Simulation summary

Crystal; Symmetry; Case; Functional; Remark; Result; experiment
MgHgZn2S4; I-42m; Li on Zn's site, in the growth that favours it most; r2SCAN with HSE06 band edges; -; "charge-state +1 formation energy (EF at the VB maximum) 0.91 eV; charge-state 0 formation energy (EF at the VB maximum) 1.16 eV; charge-state -1 formation energy (EF at the VB maximum) 1.49 eV"; -
Al₃GaAsSb₃; R3m; uniaxial strain ∥ [11̄00]: +3%; PET-OMat-S+D3(BJ) (machine-learned potential); -; lowest q = 0 optical phonon frequency ν_opt (minus sign if imaginary) 35.57 1/cm; -
SbB₂O₄F (112̄0) surface; P3₂; outermost layer F (out of OF), subsurface B (out of SbB₂), O, Sb, half a layer of O and O and, on the other side, outermost layer F, subsurface half a layer of O, B, BO, Sb, OF, SbB (out of SbB₂), O, O, O (out of OF) and 2 O; DFT-r2SCAN; -; "average surface energy of the two slab faces 0.36 J/m2; energy of the lowest unoccupied surface state below the CBM 0.82 eV; mean direction-averaged surface stress (tensile positive) -0.2 N/m"; -
As₄Se₇; P1̄; -; r2SCAN+D3(BJ); -; lowest q = 0 optical phonon frequency ν_opt (minus sign if imaginary) -69.26 1/cm; -
Mg2NiIr5B2; P4/mbm; (110) surface, ending in half a plane of Ni over MgIr2; DFT-r2SCAN; -; surface energy 2.16 J/m2; -
2H-tungsten diselenide; P6₃/mmc; substitutional H on the Se site (HSe); DFT-HSE06; -; "charge-state transition level (+/0) referenced to the VBM 0.41 eV; charge-state transition level (+/0) under the CBM 1.11 eV; charge-state transition level (0/-) referenced to the VBM 1.08 eV; charge-state transition level (0/-) under the CBM 0.44 eV"; -
CsUF6; R-3; -; revM06; -; calculated VBM–CBM gap 7.18 eV; -
NbTi₇N₈; Fm3̄m; neutral N-site vacancy (VN); r2SCAN with the RPA's correction; -; RPA-corrected nitrogen vacancy formation energy 2.61 eV; -
ordered Hf₀.₂₅Zr₀.₇₅O₂; P1; O self-interstitial (Oᵢ), in the growth limit that most favours this defect; r2SCAN with HSE06 band edges; -; defect formation energy at mid-gap 1.47 eV; -
AlNaCs₂As₂; Ibam; -; r2SCAN+rVV10; -; arsenic 4p band centre (filled states only, valence band top at zero) -1.36 eV; -
Sn₂IrNiSr; I4̄m2; -; DFT-r2SCAN; -; "principal component of the electric field gradient at the strontium site -3.16 ×10²¹ V/m²; EFG asymmetry (Sr) 0.00; magnitude of e²qQ/h at the Sr site 23.3 MHz; highest Sr NQR frequency 3.89 MHz; principal component of the electric field gradient at the nickel site -4.23 ×10²¹ V/m²; EFG asymmetry (Ni) 0.00"; -
SnInAu₂; R3m; -; DFT (LDA); doubtful: it includes the strain energy of another functional's geometry; E_f -0.12 eV atom⁻¹; -
HfV3Ga2N2; P3m1; -; DFT-r2SCAN; -; "avg. Bader vol. (Hf) 13.3 Å³; avg. Bader vol. (V) 9.8 Å³; avg. Bader vol. (Ga) 18.9 Å³; avg. Bader vol. (N) 10.3 Å³"; -
In₀.₂₅Al₀.₅₆₂₅Ga₀.₁₈₇₅As–In₀.₃₁₂₅Ga₀.₆₈₇₅As₀.₆₈₇₅Sb₀.₃₁₂₅ heterointerface, coherently strained to (001)-oriented InP; -; -; HSE06+SOC; -; "conduction band lineup (second layer measured from the first layer) -0.416 eV; valence band lineup (first layer measured from the second layer) -0.592 eV; calculated band gap Eg of the first layer 1.487 eV; calculated band gap Eg of the second layer 0.478 eV"; -
NiW₂TiSi₄; Pm; uniaxial strain ∥ [010]: +1.2%; DFT-HSE06; -; volume per atom 13.6 Å³/atom; -
octasulfur monoxide; Pca2₁; -; r2SCAN+rVV10; -; "E_above_hull 48 meV atom⁻¹; atomization energy per atom 3.18 eV atom⁻¹; crystal density 2.17 g/cm3"; density = 2.13 g/cm³